{"formula": "Sr2AgMg", "sg": "No. 38", "xc": "PET-OMAD-S (machine-learned potential)", "Voigt–Reuss–Hill shear modulus [GPa]": 9.05, "E_VRH [GPa]": 23.85, "polycrystalline Poisson's ratio ν (Hill average)": 0.318, "longitudinal wave velocity of the polycrystalline aggregate [km s⁻¹]": 2.998, "S-wave velocity of the polycrystalline material [km s⁻¹]": 1.550, "Debye temperature from elastic constants [K]": 159.6}
{"formula": "Ti2Ru3PtAl2", "sg": "No. 123", "xc": "PET-OMAD-S (machine-learned potential)", "Voigt–Reuss–Hill shear modulus [GPa]": 103.6, "E_VRH [GPa]": 265.8, "elastic modulus C11 [GPa]": 347.7, "elastic modulus C12 [GPa]": 140.9, "elastic modulus C13 [GPa]": 118.2, "elastic modulus C33 [GPa]": 383.1}
{"formula": "Ni3AuSn2", "sg": "No. 164", "xc": "PET-OMat-S (machine-learned potential)", "Voigt–Reuss–Hill shear modulus [GPa]": 33.39, "E_VRH [GPa]": 92.38, "elastic modulus C11 [GPa]": 199.9, "elastic modulus C12 [GPa]": 122.3, "elastic modulus C13 [GPa]": 90.62, "elastic modulus C33 [GPa]": 187.1}
{"formula": "ordered LaAlSe1.5S0.5", "sg": "No. 6", "xc": "DFT (PBEsol)", "Voigt–Reuss–Hill shear modulus [GPa]": 41.60, "E_VRH [GPa]": 102.9, "highest zone-center phonon frequency of the computed cell [cm^-1]": 338.7, "polycrystalline Poisson's ratio ν (Hill average)": 0.236, "longitudinal wave velocity of the polycrystalline aggregate [km s⁻¹]": 4.682, "S-wave velocity of the polycrystalline material [km s⁻¹]": 2.751}
{"formula": "strontium hexafluoroplumbate(IV) (SrPbF6)", "sg": "No. 148", "xc": "DFT (PBEsol)", "Voigt–Reuss–Hill shear modulus [GPa]": 16.67, "E_VRH [GPa]": 44.41, "elastic modulus C11 [GPa]": 69.13, "elastic modulus C12 [GPa]": 34.91, "elastic modulus C13 [GPa]": 19.85}
{"formula": "V2W6CN7", "sg": "No. 156", "xc": "MACE-MPA-0 (machine-learned potential)", "Voigt–Reuss–Hill shear modulus [GPa]": 165.2, "E_VRH [GPa]": 433.6, "elastic modulus C11 [GPa]": 645.4, "elastic modulus C12 [GPa]": 315.1, "elastic modulus C13 [GPa]": 215.2, "elastic modulus C33 [GPa]": 686.6}
{"formula": "Rb4Zn2PbSn", "sg": "No. 38", "xc": "r2SCAN meta-GGA", "Voigt–Reuss–Hill shear modulus [GPa]": 6.33, "E_VRH [GPa]": 16.47, "polycrystalline Poisson's ratio ν (Hill average)": 0.300, "longitudinal wave velocity of the polycrystalline aggregate [km s⁻¹]": 2.312, "S-wave velocity of the polycrystalline material [km s⁻¹]": 1.235, "Debye temperature from elastic constants [K]": 120.2}
{"formula": "Sc3Co6In2Ga", "sg": "No. 12", "xc": "PET-OMat-S (machine-learned potential)", "Voigt–Reuss–Hill shear modulus [GPa]": 60.46, "E_VRH [GPa]": 157.5, "polycrystalline Poisson's ratio ν (Hill average)": 0.302, "longitudinal wave velocity of the polycrystalline aggregate [km s⁻¹]": 5.321, "S-wave velocity of the polycrystalline material [km s⁻¹]": 2.833, "Debye temperature from elastic constants [K]": 386.7}
{"formula": "Ag8In", "sg": "No. 139", "xc": "SevenNet-0 (machine-learned potential)", "Voigt–Reuss–Hill shear modulus [GPa]": 13.98, "E_VRH [GPa]": 39.81, "elastic modulus C11 [GPa]": 108.7, "elastic modulus C12 [GPa]": 73.19, "elastic modulus C13 [GPa]": 79.92, "elastic modulus C33 [GPa]": 100.1}
{"formula": "ordered MgS0.6Se0.4", "sg": "No. 8", "xc": "MACE-MPA-0 (machine-learned potential)", "Voigt–Reuss–Hill shear modulus [GPa]": 18.10, "E_VRH [GPa]": 48.73, "highest zone-center phonon frequency of the computed cell [cm^-1]": 337.3, "polycrystalline Poisson's ratio ν (Hill average)": 0.346, "longitudinal wave velocity of the polycrystalline aggregate [km s⁻¹]": 5.528, "S-wave velocity of the polycrystalline material [km s⁻¹]": 2.684}
{"formula": "As2STeSe", "sg": "No. 10", "xc": "rVV10", "Voigt–Reuss–Hill shear modulus [GPa]": 23.44, "E_VRH [GPa]": 58.68, "polycrystalline Poisson's ratio ν (Hill average)": 0.252, "longitudinal wave velocity of the polycrystalline aggregate [km s⁻¹]": 3.706, "S-wave velocity of the polycrystalline material [km s⁻¹]": 2.134}
{"formula": "K6AsBi", "sg": "No. 187", "xc": "WC", "Voigt–Reuss–Hill shear modulus [GPa]": 6.64, "E_VRH [GPa]": 17.19, "elastic modulus C11 [GPa]": 24.85, "elastic modulus C12 [GPa]": 12.83, "elastic modulus C13 [GPa]": 4.54, "elastic modulus C33 [GPa]": 32.19}
{"formula": "ordered Mg0.4Cd0.4Zn0.2Se", "sg": "No. 8", "xc": "MACE-MPA-0 (machine-learned potential)", "Voigt–Reuss–Hill shear modulus [GPa]": 16.85, "E_VRH [GPa]": 44.91, "polycrystalline Poisson's ratio ν (Hill average)": 0.333, "longitudinal wave velocity of the polycrystalline aggregate [km s⁻¹]": 3.899, "S-wave velocity of the polycrystalline material [km s⁻¹]": 1.953, "Debye temperature from elastic constants [K]": 215.9}
{"formula": "Bi3SbSi2O10", "sg": "P1", "xc": "MACE-MPA-0+D3(BJ) (machine-learned potential)", "remark": "doubtful: the cell is unstable against strain in DFT", "Voigt–Reuss–Hill shear modulus [GPa]": 47.09, "E_VRH [GPa]": 116.2, "polycrystalline Poisson's ratio ν (Hill average)": 0.234, "longitudinal wave velocity of the polycrystalline aggregate [km s⁻¹]": 4.349, "S-wave velocity of the polycrystalline material [km s⁻¹]": 2.563, "Debye temperature from elastic constants [K]": 351.1}
{"formula": "ZrPd3B", "sg": "Pm-3m", "xc": "MACE-MPA-0 (machine-learned potential)", "Voigt–Reuss–Hill shear modulus [GPa]": 17.79, "E_VRH [GPa]": 51.60, "elastic modulus C11 [GPa]": 262.8, "elastic modulus C12 [GPa]": 128.8, "elastic modulus C44 [GPa]": 3.99, "polycrystalline Poisson's ratio ν (Hill average)": 0.450}
{"formula": "Hf2Pt2AlSb", "sg": "I-42d", "xc": "DFT (PBEsol)", "Voigt–Reuss–Hill shear modulus [GPa]": 69.17, "E_VRH [GPa]": 180.5, "elastic modulus C11 [GPa]": 231.1, "elastic modulus C12 [GPa]": 117.4, "elastic modulus C13 [GPa]": 115.1, "elastic modulus C33 [GPa]": 228.6}
{"formula": "BeHg5Te6", "sg": "No. 156", "xc": "DFT (PBEsol)", "Voigt–Reuss–Hill shear modulus [GPa]": 14.48, "E_VRH [GPa]": 39.09, "elastic modulus C11 [GPa]": 59.43, "elastic modulus C12 [GPa]": 34.95, "elastic modulus C13 [GPa]": 29.87, "elastic modulus C33 [GPa]": 85.00}
{"formula": "Nb2Zr2B3", "sg": "No. 12", "xc": "PET-OMAD-S (machine-learned potential)", "Voigt–Reuss–Hill shear modulus [GPa]": 91.39, "E_VRH [GPa]": 229.7, "highest zone-center phonon frequency of the computed cell [cm^-1]": 598.2, "polycrystalline Poisson's ratio ν (Hill average)": 0.257, "longitudinal wave velocity of the polycrystalline aggregate [km s⁻¹]": 6.553, "S-wave velocity of the polycrystalline material [km s⁻¹]": 3.750}
{"formula": "Ba2ZnSeO6", "sg": "Fm-3m", "xc": "MACE-MPA-0 (machine-learned potential)", "Voigt–Reuss–Hill shear modulus [GPa]": 41.80, "E_VRH [GPa]": 110.9, "elastic modulus C11 [GPa]": 124.8, "elastic modulus C12 [GPa]": 97.18, "elastic modulus C44 [GPa]": 83.90, "polycrystalline Poisson's ratio ν (Hill average)": 0.326}
{"formula": "Na2N3I", "sg": "P4/mbm", "xc": "DFT (PBEsol)", "Voigt–Reuss–Hill shear modulus [GPa]": 7.67, "E_VRH [GPa]": 20.89, "elastic modulus C11 [GPa]": 40.72, "elastic modulus C12 [GPa]": 39.89, "elastic modulus C13 [GPa]": 3.61}
{"formula": "NaSrP", "sg": "No. 216", "xc": "DFT (PBEsol)", "Voigt–Reuss–Hill shear modulus [GPa]": 19.45, "E_VRH [GPa]": 49.18, "elastic modulus C11 [GPa]": 68.86, "elastic modulus C12 [GPa]": 17.70, "elastic modulus C44 [GPa]": 16.18}
{"formula": "V2Nb2O7", "sg": "C2/m", "xc": "PET-OMat-S (machine-learned potential)", "Voigt–Reuss–Hill shear modulus [GPa]": 33.77, "E_VRH [GPa]": 90.42, "polycrystalline Poisson's ratio ν (Hill average)": 0.339, "longitudinal wave velocity of the polycrystalline aggregate [km s⁻¹]": 5.800, "S-wave velocity of the polycrystalline material [km s⁻¹]": 2.864, "Debye temperature from elastic constants [K]": 391.2}
{"formula": "hexagonal-diamond Ge", "sg": "P63/mmc", "xc": "CHGNet 0.3.0 (machine-learned potential)", "Voigt–Reuss–Hill shear modulus [GPa]": 3.68, "E_VRH [GPa]": 10.77, "elastic modulus C11 [GPa]": 57.63, "elastic modulus C12 [GPa]": 52.42, "elastic modulus C13 [GPa]": 48.15, "elastic modulus C33 [GPa]": 57.38, "expt.": "Ge (Fd-3m): shear modulus 54.5 GPa (isotropic aggregate from single-crystal elastic constants), Young's modulus 128 GPa"}
{"formula": "Sc5ZrP6", "sg": "No. 12", "xc": "PET-OMat-S (machine-learned potential)", "Voigt–Reuss–Hill shear modulus [GPa]": 64.38, "E_VRH [GPa]": 158.8, "polycrystalline Poisson's ratio ν (Hill average)": 0.233, "longitudinal wave velocity of the polycrystalline aggregate [km s⁻¹]": 7.058, "S-wave velocity of the polycrystalline material [km s⁻¹]": 4.162, "Debye temperature from elastic constants [K]": 517.4}
{"formula": "U2NiCdSn2", "sg": "No. 187", "xc": "PET-OMat-S (machine-learned potential)", "Voigt–Reuss–Hill shear modulus [GPa]": 37.17, "E_VRH [GPa]": 96.99, "elastic modulus C11 [GPa]": 133.2, "elastic modulus C12 [GPa]": 88.09, "elastic modulus C13 [GPa]": 52.20, "elastic modulus C33 [GPa]": 109.0}
{"formula": "NpCuAsO", "sg": "No. 129", "xc": "MACE-MPA-0 (machine-learned potential)", "Voigt–Reuss–Hill shear modulus [GPa]": 45.26, "E_VRH [GPa]": 117.3, "elastic modulus C11 [GPa]": 177.4, "elastic modulus C12 [GPa]": 49.61, "elastic modulus C13 [GPa]": 76.60, "elastic modulus C33 [GPa]": 112.4}
{"formula": "Cs2CuTe2", "sg": "C2/m", "xc": "MACE-MPA-0 (machine-learned potential)", "Voigt–Reuss–Hill shear modulus [GPa]": 7.86, "E_VRH [GPa]": 20.97, "polycrystalline Poisson's ratio ν (Hill average)": 0.334, "longitudinal wave velocity of the polycrystalline aggregate [km s⁻¹]": 2.546, "S-wave velocity of the polycrystalline material [km s⁻¹]": 1.272, "Debye temperature from elastic constants [K]": 124.2}
{"formula": "CaCuAs", "sg": "No. 194", "xc": "DFT (PBEsol)", "Voigt–Reuss–Hill shear modulus [GPa]": 47.79, "E_VRH [GPa]": 117.0, "elastic modulus C11 [GPa]": 178.1, "elastic modulus C12 [GPa]": 52.19, "elastic modulus C13 [GPa]": 34.03, "elastic modulus C33 [GPa]": 85.08}
{"formula": "Hg2ZnSeTe2", "sg": "No. 8", "xc": "DFT (PBEsol)", "Voigt–Reuss–Hill shear modulus [GPa]": 17.08, "E_VRH [GPa]": 45.76, "polycrystalline Poisson's ratio ν (Hill average)": 0.340, "longitudinal wave velocity of the polycrystalline aggregate [km s⁻¹]": 3.095, "S-wave velocity of the polycrystalline material [km s⁻¹]": 1.525, "Debye temperature from elastic constants [K]": 163.7}
{"formula": "Cu8LiZn5", "sg": "No. 12", "xc": "PET-MAD-S 1.6 (machine-learned potential)", "Voigt–Reuss–Hill shear modulus [GPa]": 52.10, "E_VRH [GPa]": 135.2, "highest zone-center phonon frequency of the computed cell [cm^-1]": 451.7, "ΔE_mix vs. Immm Cu4Zn3 and Immm Cu4Li3 [meV atom⁻¹]": -25.73, "polycrystalline Poisson's ratio ν (Hill average)": 0.297, "longitudinal wave velocity of the polycrystalline aggregate [km s⁻¹]": 4.702}
{"formula": "Sr2NiAuN", "sg": "No. 123", "xc": "PET-OMat-S (machine-learned potential)", "Voigt–Reuss–Hill shear modulus [GPa]": 29.81, "E_VRH [GPa]": 77.58, "elastic modulus C11 [GPa]": 113.0, "elastic modulus C12 [GPa]": 27.30, "elastic modulus C13 [GPa]": 30.51, "elastic modulus C33 [GPa]": 203.8}
{"formula": "Co3Cu3Sb2", "sg": "Amm2", "xc": "PET-OMat-S (machine-learned potential)", "Voigt–Reuss–Hill shear modulus [GPa]": 47.43, "E_VRH [GPa]": 126.1, "polycrystalline Poisson's ratio ν (Hill average)": 0.330, "longitudinal wave velocity of the polycrystalline aggregate [km s⁻¹]": 4.467, "S-wave velocity of the polycrystalline material [km s⁻¹]": 2.253, "Debye temperature from elastic constants [K]": 315.3}